Simulation summary

rhombohedral Bi$_4$Li$_2$Se$_7$ (R$\bar{3}$m) by r2SCAN+rVV10 → volume of the conventional unit cell (hexagonal axes) 1030 Å³, number of formula units Z 3